Simulation summary

SevenNet-l3i5 (machine-learned potential) predicts that a neutral Vac_Se center (site 3 of 4) in WTa2Se4Te2 (space group P3m1) (36-atom host supercell, chemical potentials taken from the elemental phases) (remark: doubtful: it includes the strain energy of another functional's geometry) has a defect formation enthalpy ΔHf of 2.43 eV. HSE06 predicts that Li2CdGeS4 (space group I-42m) (remark: doubtful) has a hole effective mass (harmonic mean over directions) of 0.703 m_e. r2SCAN+rVV10 predicts that BaSrMgAs2 (barium strontium magnesium arsenide) (space group Cmc21) has a 1D u_rms(Ba) at 298 K of 0.105 Å, a 1D u_rms(Sr) at 298 K of 0.109 Å, a 1D u_rms(Mg) at 298 K of 0.109 Å and a 1D u_rms(As) at 298 K of 0.099 Å. r2SCAN predicts that NiLaAsN (space group P4/nmm) has a lightness (L*) of 62, a CIELAB red-green coordinate a* of 2, a color parameter b* of -6 and a C*ab of 6. r2SCAN gives Sn4CuLiTiHf (space group Pmm2) a reflectance at 589 nm of 54.29 %, an index of refraction n for 589 nm light of 3.489, an extinction coefficient k at 589 nm of 3.222, an index of refraction n for 193 nm light of 1.035 and an extinction coefficient k at 193 nm of 2.570. r2SCAN gives Nb4W2Ga3C3 (niobium tungsten gallium carbide) (space group C2/c) a gallium 4p occupation number per atom of 2.2, a mean energy of the filled gallium 4p states measured from the Fermi level of -3.46 eV, a carbon 2p occupation number per atom of 3.2 and a mean energy of the filled carbon 2p states measured from the Fermi level of -5.41 eV. r2SCAN+U gives LiCrSnCl6 (space group P-31c) a ⟨q_Bader⟩(Li) of 0.91 e, a ⟨q_Bader⟩(Cr) of 1.67 e, a ⟨q_Bader⟩(Sn) of 1.41 e and a ⟨q_Bader⟩(Cl) of -0.67 e. r2SCAN+rVV10 gives the fcc Co (110)/hexagonal MoTe2 (0001) interface (remark: this method failed a lab check: work of separation) a work of separation W_sep of 1.20 J m⁻².